With DFT (r2SCAN), we obtain for Y₃ScIr₄ (P4/mmm, no. 123) an electrons per atom (filled shells, Y 4d) of 2.1, a band centre from the Fermi level (filled shells, Y 4d) of -2.86 eV, an electrons per atom (filled shells, Sc 3d) of 1.8, a band centre from the Fermi level (filled shells, Sc 3d) of -2.80 eV, an electrons per atom (filled shells, Ir 5d) of 8.1 and a band centre from the Fermi level (filled shells, Ir 5d) of -2.62 eV.
Calculations on yttrium oxytelluride (Fddd, no. 70) (temp. 600 K) with DFT (r2SCAN) yield a median free path (heat carriers) of 9.0 nm, a median speed (heat carriers) of 2.3 km/s and a median lifetime (heat carriers) of 4.3 ps.
With HSE06 + spin-orbit coupling, we obtain for electrons as charge carriers in Li₃IrH₆ (Pnma, no. 62) a Seebeck coefficient at 300 K (doping 1e+18 per cm³) of -476 μV/K, a Seebeck coefficient at 300 K (doping 1e+19 per cm³) of -280 μV/K, a Seebeck coefficient at 300 K (doping 1e+20 per cm³) of -108 μV/K and a Seebeck coefficient at 300 K (doping 1e+21 per cm³) of -27 μV/K.
Calculations on MgCoSnO₄ (Imma, no. 74) (temp. 300 K) with r²SCAN+U yield a cubic forces at classical thermal displacements percent of harmonic of 16, a four phonon percent of heat carrying phonons scattering of 4 and a tunnelling percent of conductivity of 2.
With r²SCAN+rVV10, we obtain for TlTaO3 (P-31c) a field gradient Vzz (Tl) of -5.75 ×10²¹ V/m², a field gradient's asymmetry (Tl) of 0.00, a field gradient Vzz (O) of 1.48 ×10²¹ V/m², a field gradient's asymmetry (O) of 0.29, a quadrupole coupling size (O) of 0.918 MHz and a highest NQR line (O) of 0.271 MHz.
Calculations on a film of Rh (111) on AlF₃ (011̄2) with r²SCAN+rVV10 (remark: this method failed a lab check: a work of adhesion's change between two substrates) yield a work of separation of 0.470 J/m², a work of adhesion (at most twice the metal's surface energy) of 0.468 J/m² and a contact angle of 146 degrees.
With N12, we obtain for BaMg₂As₂O₈ (R3̄, no. 148) a calculated widest gap near the Fermi level of 4.018 eV and a calculated gap between filled and empty levels of 4.018 eV.
With DFT (PBEsol), we obtain for TiAu5 (Cmmm) (at 20 GPa) a calculated band gap of 0.00 eV.
With DFT (r2SCAN), we obtain for Sc₃WFe₈ (R3m, no. 160) a states at the Fermi level of 0.55 per eV per atom.
With r²SCAN+rVV10, we obtain for La₃Sb₂O (Pnma, no. 62) a states at the Fermi level of 0.61 per eV per atom.
Calculations on Mg2SnSiN4 (I-4) (-1.5% biaxial strain in the (001) plane) with DFT (PBEsol) (remark: without LO-TO splitting) yield a top optical phonon of 776 cm-1.
Calculations on C₁₀H₁₁N₃O₃ (P1̄, no. 2) with r²SCAN+rVV10 yield an electron density of states mass of 7.6 m_e, an effective density of conduction states at 300 K of 5.2e+20 per cm³, a distance to the next conduction band of 0.01 eV, a hole mass of 6.4 m_e, a hole density of states mass of 6.8 m_e and an effective density of valence states at 300 K of 4.5e+20 per cm³.
Calculations on lanthanum dititanate (C2/m, no. 12) with DFT (r2SCAN) yield a strongest infrared line of 643 cm-1, a strongest infrared line's intensity of 3620 km/mol, a total infrared intensity of 13383 km/mol and a highest polar longitudinal frequency of 901 cm-1.
With r²SCAN+U, we obtain for ScTi2O5 (Cc) a vibrational free energy (50 K) of 70 meV/atom, a vibrational free energy (100 K) of 69 meV/atom, a vibrational free energy (200 K) of 63 meV/atom, a vibrational free energy (298 K) of 50 meV/atom, a vibrational free energy (600 K) of -26 meV/atom and a vibrational free energy (1000 K) of -183 meV/atom.
With r²SCAN+U, we obtain for Zr₇Ti₂O₉ (P6̄2m, no. 189) a density of 6.55 g/cm³, an energy above competing phases of 49 meV/atom and a states at Fermi level of 0.01 per eV per atom.
Calculations on the (310) surface of Sb3TeSe3 (I-43m) with r²SCAN+rVV10 yield a surface energy of 0.32 J/m2.
Calculations on Pt₃InGe₅ (Imm2, no. 44) with DFT (r2SCAN) yield an energy of formation of -0.34 eV/atom.
Calculations on Ca₈Au₂Ga (Cm, no. 8) with DFT (r2SCAN) yield a resistivity times mean free path along worst axis of 39.8 ×10⁻¹⁶ Ω m².
With r²SCAN+D3(BJ), we obtain for Ca₂In₂S₅ (P3̄m1, no. 164) (-0.8% (0001) biaxial strain) a lowest optical phonon at the zone centre (negative if imaginary) of 29.33 cm⁻¹.
Calculations on holes in Sc4GeTe4 (C2/m) with r²SCAN + spin-orbit coupling (remark: The undoped crystal's own electrons and holes change the coefficient by 10 μV/K or more up to 10²⁰ per cm³ at 300 K, up to 10²⁰ at 600 K and up to 10²⁰ at 900 K, and the second set's often at heavier doping and lower temperature too. Those values, of which some even have their sign reversed, hang on the overlap, and on giving electrons and holes the same relaxation time. r2SCAN can close a real gap. HSE06 gives these bands no gap) yield a highest power factor over relaxation time (300 K) of 1.4 ×10¹⁰ W/(m K² s), a highest power factor over relaxation time (600 K) of 4.7 ×10¹⁰ W/(m K² s) and a highest power factor over relaxation time (900 K) of 7.6 ×10¹⁰ W/(m K² s).
With DFT (r2SCAN), we obtain for Zr4FePt (I422) a permittivity at 633 nm (ε1) of -6.5 and a permittivity at 633 nm (ε2) of 22.
Calculations on holes in ordered In₀.₅Ga₀.₅F₂ (C2/c, no. 15) with r²SCAN + spin-orbit coupling yield a Seebeck coefficient at 300 K (doping 1e+18 per cm³) of 558 μV/K, a Seebeck coefficient at 300 K (doping 1e+19 per cm³) of 361 μV/K, a Seebeck coefficient at 300 K (doping 1e+20 per cm³) of 176 μV/K and a Seebeck coefficient at 300 K (doping 1e+21 per cm³) of 36 μV/K.
Calculations on CaLa₂YS₄ (P2/m, no. 10) with DFT (r2SCAN) yield a field gradient Vzz (Ca) of 0.27 ×10²¹ V/m², a field gradient's asymmetry (Ca) of 0.17, a quadrupole coupling size (Ca) of 0.267 MHz, a highest NQR line (Ca) of 0.057 MHz, a field gradient Vzz (Y) of 0.62 ×10²¹ V/m² and a field gradient's asymmetry (Y) of 0.62.
Calculations on Nb₂PbC (P6₃/mmc, no. 194) (fixed Nb₂GaC cell) with DFT (r2SCAN) yield a lowest optical phonon at the zone centre (negative if imaginary) of 67.99 cm⁻¹.